DFT results

[r2SCAN] F2 La2 S1 Se1 in P4mm: static ε_r = 17.8
[r²SCAN with HSE06 band edges] apatite-type Ba5V3O12F, oxygen monovacancy, site 12i at 0.09 0.35 0.58 (remark: further charges may be stable): transition level ε(+1/+2) measured from the VBM = 2.84 eV, transition level ε(+1/+2) measured down from the CBM = 2.84 eV, transition level ε(0/+1) measured from the VBM = 3.48 eV, transition level ε(0/+1) measured down from the CBM = 2.20 eV
[r2SCAN] Np1 O6 Rh1 Y1 in P-31c: valence band effective density of states N_v at room temperature = 3.7e+20 cm⁻³, splitting between the top valence band and the next same-spin band = 0.00 eV, energy separation between the spin-up and spin-down valence-band maxima = 0.01 eV
[r2SCAN] film of Ti2AlC on Ge (111): interface energy E_int = -0.24 J/m2
[HSE06] NbFeSb in P63mc: computed min. direct gap = 0.566 eV
[PET-OMat-S (machine-learned potential)] Co2 Fe1 Pt5 in Cm: cell volume per atom = 14.2 A^3/atom
[r²SCAN+rVV10] Nb1 Se1 Ta1 in P4/nmm: net magnetic moment μ = 0.00 μB per atom
[r²SCAN+rVV10] P63mc CdS(10-10) on R-3m RbYS2(0001): work of separation (WoS) = 0.304 J/m2, shortest distance across the interface = 3.52 Å, interface dipole = 2.40 eV
[r2SCAN] Ce4Sn3Si in Pm (remark: One compound that might be among its lowest competing phases, Ce5Sn4 (structure by analogy, space group P4_12_12, with 36 atoms in its primitive cell), went uncalculated, so the energy above the hull may be too low): formation energy relative to the convex hull = 37 meV atom⁻¹
[r2SCAN] Zr10Zn3Bi3 in P-62m: Zr-4d N(E_F) per eV per Zr atom = 0.47, Zn-3d N(E_F) per eV per Zn atom = 0.014, Bi-6s N(E_F) per eV per Bi atom = 0.003, Bi-6p N(E_F) per eV per Bi atom = 0.050
[r²SCAN with HSE06 band edges] perovskite LaYO3, yttrium monovacancy: unpaired electron count at charge +3 = 0.00, unpaired electron count at charge +2 = 1, unpaired electron count at charge +1 = 0.00, unpaired electron count at charge -3 = 0.00
[r2SCAN] Pt3 Sc2 Si2 in Pbam, neutral silicon monovacancy, Si-rich: unrelaxed formation energy E_f = 3.02 eV, change in total magnetization = 0.0 μB